Simulation summary

crystal, space group, theory, result
MgZr12TlC6Te4, P-6, r²SCAN, volume of the unit cell 439.9 Å³; number of formula units Z 1
fluorite-type LuH2, Fm-3m, PBE, volume of the unit cell (Z = 4) 126.5 Å³
LiCuS, P4/nmm, r²SCAN+rVV10, unit cell volume 102.8 Å³; number of atoms in the cell 6
Tl3InP2Bi2, C2, PBEsol, volume of the unit cell (16 atoms) 520.2 Å³
Al5N2As2Sb, R3m, HSE06, volume of the conventional unit cell (hexagonal axes) 549.9 Å³; number of formula units Z 3; volume per atom 18.33 Å³
Cs4Ag2AsSb, Amm2, PBEsol, unit cell volume (16 atoms) 604.6 Å³
RbAl(SO4)2, P-3m1, r²SCAN, cell volume 172.6 Å³; number of formula units Z 1
CaReF6, R-3, SevenNet-0+D3(BJ) (machine-learned potential), unit cell volume (hexagonal axes) 396.9 Å³; number of formula units Z 3; volume per atom 16.54 Å³
BaSrTi2O6, Fm-3m, PBEsol, unit cell volume 487.7 Å³; number of atoms in the cell 40
Ba5H2O2I4, Cmcm, r²SCAN+rVV10, volume of the conventional unit cell 1597 Å³; number of formula units Z 4
TiFe3C, Pm-3m, PBEsol, volume of the unit cell 50.65 Å³; number of atoms in the cell 5
Li2PtCl6, Fm-3m, WC, cell volume 820.9 Å³; number of formula units Z 4
Lu2MgTiO6, C2/m, r²SCAN, cell volume 215.2 Å³; number of formula units Z 2
Ta4RhGa, I422, r²SCAN+rVV10, unit cell volume 201.0 Å³; number of formula units Z 2
rutile NiF2, -, r²SCAN, volume of the unit cell (6 atoms) 66.07 Å³; volume per atom 11.01 Å³
HfZrCl8, P2, MACE-MPA-0+D3(BJ) (machine-learned potential), unit cell volume 280.9 Å³; number of formula units Z 1
Ge4SnSiN8, Pm, PBEsol, conventional cell volume 177.2 Å³; number of formula units Z 1
La6As2SbBi3, C2/m, MACE-MPA-0 (machine-learned potential), cell volume V (Z = 2) 820.1 Å³; volume per atom 34.17 Å³
ZrSnS3, Pnma, MS2, unit cell volume 484.8 Å³; number of atoms in the cell 20
Sn4C2PSe, Amm2, PBEsol, unit-cell volume 286.1 Å³; number of formula units Z 2; volume per atom 17.88 Å³
SrAl2HfO6, Imm2, PBE, unit cell volume (20 atoms) 212.0 Å³
PtZr2S3Se3, R3, LDA, "volume of the conventional unit cell (hexagonal axes, Z = 3) 574.3 Å³"
CsNbO(P2O7), P2_1/c, r²SCAN, unit cell volume 812.2 Å³; number of atoms in the cell 48
InAg3O2, Pmma, MACE-MPA-0 (machine-learned potential), unit cell volume (12 atoms) 231.2 Å³
La2ScZrP4, P2/m, r²SCAN, cell volume V 182.0 Å³; number of atoms in the cell 8
ScMnNiPt, F-43m, LDA, volume of the conventional unit cell 228.3 Å³; number of formula units Z 4
DyAlO3, R-3c, PBEsol, "unit-cell volume (hexagonal axes, 30 atoms) 302.3 Å³; volume per atom 10.08 Å³"
BAlAsSb, R3m, PBE, unit cell volume (hexagonal axes) 253.2 Å³; number of atoms in the cell 12; volume per atom 21.10 Å³
Pt5GaP, P4/mmm, optB88-vdW, cell volume V 109.9 Å³; number of atoms in the cell 7
Ga2Al2NP3, P1, PBE, volume of the unit cell (Z = 1) 143.5 Å³; volume per atom 17.94 Å³
CrPt3, I4/mmm, PBEsol, volume of the unit cell 229.7 Å³; number of atoms in the cell 16; volume per atom 14.35 Å³
Co2ZrSi2, I4/mmm, PBEsol, unit-cell volume (Z = 2) 131.4 Å³